First-principles data

When GaAgS<sub>2</sub> (Pmc2<sub>1</sub>) is calculated with HSE06, the conventional cell volume (Z = 2) is 174.3 Å³.

We ran r²SCAN on CsCl-type RuTi and found that its conventional cell volume is 29.00 Å³, its number of formula units Z is 1 and its volume per atom is 14.50 Å³.

When ilmenite SnZnO<sub>3</sub> is calculated with PBE, the conventional cell volume (hexagonal axes) is 362.2 Å³, the number of formula units Z is 6 and the volume per atom is 12.07 Å³.

When In<sub>2</sub>NSb (P-4m2) is calculated with PBE+D3(BJ), the conventional cell volume is 97.03 Å³ and the number of formula units Z is 1.

We ran PET-OMat-S (machine-learned potential) on CdSr<sub>2</sub>TeS<sub>6</sub> (I4/m) and found that its conventional cell volume is 513.4 Å³ and its number of atoms in the cell is 20.

When TiSi<sub>3</sub>Ge<sub>4</sub> (P-43m) is calculated with LDA, the conventional cell volume (8 atoms) is 174.6 Å³.

When Bi<sub>2</sub>Te<sub>3</sub> (R-3m) is calculated with PET-OMat-S+D3(BJ) (machine-learned potential), the conventional cell volume (hexagonal axes) is 507.6 Å³, the number of atoms in the cell is 15 and the volume per atom is 33.84 Å³.

When SnLa (Pm-3m) is calculated with PBEsol, the conventional cell volume (Z = 1) is 59.43 Å³.

When CdMgS<sub>2</sub> (Pna2<sub>1</sub>) is calculated with HSE06, the conventional cell volume (16 atoms) is 384.2 Å³.

When HgPbSe<sub>2</sub> (P3m1) is calculated with r2SCAN+rVV10, the conventional cell volume (Z = 1) is 117.8 Å³.

When Zr<sub>3</sub>Hf<sub>2</sub>Si<sub>4</sub> (P2<sub>1</sub>/c) is calculated with r²SCAN, the conventional cell volume (18 atoms) is 327.8 Å³.

When rock salt YAs is calculated with PET-OMat-S (machine-learned potential), the conventional cell volume (8 atoms) is 198.2 Å³.